DFT results

At the r2SCAN level, Ba₃Sc₄O₉ [R3̄, No. 148] (remark: without LO-TO splitting) shows a highest optical phonon frequency at Γ of 724 cm^-1. According to PET-OMAD-S (machine-learned potential), Pb5Ge2Si3 [R3m] (remark: without LO-TO splitting) has a highest optical phonon frequency at Γ of 485 cm^-1. According to r2SCAN, Hg₄MgSe₄Te [Imm2, No. 44] (remark: without LO-TO splitting) has a highest optical phonon frequency at Γ of 278 cm^-1. According to r2SCAN, LaC₃O₆H₃ [R3m, No. 160] (keeping the LuC₃O₆H₃ lattice) (remark: without LO-TO splitting) has a highest optical phonon frequency at Γ of 3117 cm^-1. At the PET-OMat-S+D3(BJ) (machine-learned potential) level, In₂Al₂PAs₃ [Cm, No. 8] (remark: without LO-TO splitting) shows a highest optical phonon frequency at Γ of 394 cm^-1. According to SevenNet-0 (machine-learned potential), YSc₂InC [P4/mmm, No. 123] (remark: without LO-TO splitting) has a highest optical phonon frequency at Γ of 419 cm^-1. According to r2SCAN+rVV10, C₅H₈AgBrN₂ [C2/m, No. 12] (remark: has imaginary modes; without LO-TO splitting) has a highest optical phonon frequency at Γ of 3233 cm^-1. According to HSE06, Pb₄HgS₃Se₂ [R3m, No. 160] (remark: without LO-TO splitting) has a highest optical phonon frequency at Γ of 234 cm^-1. According to CAM-B3LYP+SOC, Y₂Sc₂AlN₅ [R3m, No. 160] (remark: without LO-TO splitting) has a highest optical phonon frequency at Γ of 714 cm^-1. According to r2SCAN+rVV10, C₈H₁₂FeK₂N₁₂ [R3̄, No. 148] (remark: without LO-TO splitting) has a highest optical phonon frequency at Γ of 3634 cm^-1. According to PBEsol, LiZrIrNi [F-43m] (remark: without LO-TO splitting) has a highest optical phonon frequency at Γ of 417 cm^-1. At the HSE06 level, FeB [Cmcm] (+2.4% biaxial strain in the (001) plane, other dimensions held) (remark: doubtful: the cells may be in different spin or electronic states, so their differences needn't come from the stated change; without LO-TO splitting) shows a highest optical phonon frequency at Γ of 919 cm^-1. At the MACE-MPA-0 (machine-learned potential) level, KRbLa2O4 [P-6m2] (remark: without LO-TO splitting) shows a highest optical phonon frequency at Γ of 467 cm^-1. According to SevenNet-l3i5 (machine-learned potential), WZr₂TiN₄ [Pmm2, No. 25] (remark: without LO-TO splitting) has a highest optical phonon frequency at Γ of 789 cm^-1. According to PET-OMat-S (machine-learned potential), CdNbCu4 [F-43m] (remark: without LO-TO splitting) has a highest optical phonon frequency at Γ of 322 cm^-1. At the r2SCAN level, Lu₅ScWO₁₂ [P1, No. 1] (keeping the YLu₅WO₁₂ lattice) (remark: without LO-TO splitting) shows a highest optical phonon frequency at Γ of 794 cm^-1.